Calculated properties

ScGaTe2Se in Pnma was studied in PET-MAD, harmonic, at constant volume, on a structure that the potential relaxed and DFT didn't, where its lattice specific heat C_v at 298 K (harmonic phonons, ML potential) equals 119.5 J/(mol K). Within PBEsol+DMFT, a (001)-oriented MoNi2 surface in Cmcm (4.2 Å film) is found to have a γ of 8.982 mJ/(mol K²). Within r2SCAN meta-GGA, ZrFe2GeC in Cmcm is found to have an energy above hull (E_hull) of 131 meV atom⁻¹, an energy of cohesion of 5.61 eV atom⁻¹, a density of states at the Fermi energy of 0.30 per eV per atom, an unrenormalized Sommerfeld coefficient γ_0 of 3.50 mJ/(mol K²) and a D_calc of 7.26 g/cm^3. Within r2SCAN meta-GGA, TiRu4Ga3 in I4/mmm is found to have an energy above hull (E_hull) of 0.0 meV atom⁻¹, an energy of cohesion of 5.34 eV atom⁻¹, a density of states at the Fermi energy of 0.81 per eV per atom, an unrenormalized Sommerfeld coefficient γ_0 of 15.20 mJ/(mol K²) and a D_calc of 10.04 g/cm^3. SrCuCrS3 in P2_1/m was studied in r2SCAN meta-GGA, where its constant-volume heat capacity at 50 K equals 33.0 J/(mol K), its constant-volume heat capacity at 100 K equals 81.0 J/(mol K), its constant-volume heat capacity at 200 K equals 124.2 J/(mol K), its constant-volume heat capacity at 298 K equals 137.4 J/(mol K), its constant-volume heat capacity at 600 K equals 146.4 J/(mol K) and its constant-volume heat capacity at 1000 K equals 148.2 J/(mol K). Ba2MgSeO6 in Fm-3m was studied in r2SCAN meta-GGA, where its entropy of lattice vibrations at 50 K equals 11 J/(mol K), its entropy of lattice vibrations at 100 K equals 48 J/(mol K), its entropy of lattice vibrations at 200 K equals 131 J/(mol K), its entropy of lattice vibrations at 298 K equals 203 J/(mol K), its entropy of lattice vibrations at 600 K equals 357 J/(mol K) and its entropy of lattice vibrations at 1000 K equals 480 J/(mol K). Cs2Au2NpTe4 in C2/m was studied in r2SCAN+rVV10, where its energy above hull (E_hull) equals 27 meV atom⁻¹, its energy of cohesion equals 3.59 eV atom⁻¹, its density of states at the Fermi energy equals 0.29 per eV per atom, its unrenormalized Sommerfeld coefficient γ_0 equals 6.12 mJ/(mol K²) and its D_calc equals 7.08 g/cm^3. Within r2SCAN meta-GGA, CaRh4Si2 in P4_2/mnm is found to have an energy above hull (E_hull) of 92 meV atom⁻¹, an energy of cohesion of 5.52 eV atom⁻¹, a density of states at the Fermi energy of 0.79 per eV per atom, an unrenormalized Sommerfeld coefficient γ_0 of 13.09 mJ/(mol K²) and a D_calc of 7.80 g/cm^3. Sc3Cu2Al in P4/mmm was studied in r2SCAN meta-GGA, where its energy above hull (E_hull) equals 6 meV atom⁻¹, its energy of cohesion equals 4.26 eV atom⁻¹, its density of states at the Fermi energy equals 0.61 per eV per atom, its unrenormalized Sommerfeld coefficient γ_0 equals 8.70 mJ/(mol K²) and its D_calc equals 4.50 g/cm^3. Within r2SCAN meta-GGA, Zr3TaZn8 in R3m is found to have an energy above hull (E_hull) of 27 meV atom⁻¹, an energy of cohesion of 3.36 eV atom⁻¹, a density of states at the Fermi energy of 0.39 per eV per atom, an unrenormalized Sommerfeld coefficient γ_0 of 11.0 mJ/(mol K²), a D_calc of 8.44 g/cm^3 and a ΔE_f with SOC of -0.294 eV atom⁻¹. Within GGA-PBEsol, CoPdSi in F-43m is found to have a frequency of the lowest Γ-point optical mode (negative values denote imaginary frequencies) of 247.1 cm⁻¹, a coefficient of linear expansion at 300 K averaged over the three principal axes of 7.930 10⁻⁶/K, an average Grüneisen parameter at 300 K of 1.675, a molar heat capacity at constant pressure and 300 K of 67.98 J/(mol K) and an absolute entropy at 298.15 K of 78.00 J/(mol K). Within PBEsol+DMFT, Co4Al3Ge in Pmmm (-3% uniaxial strain along [001], other dimensions held) is found to have a γ of 22.560 mJ/(mol K²).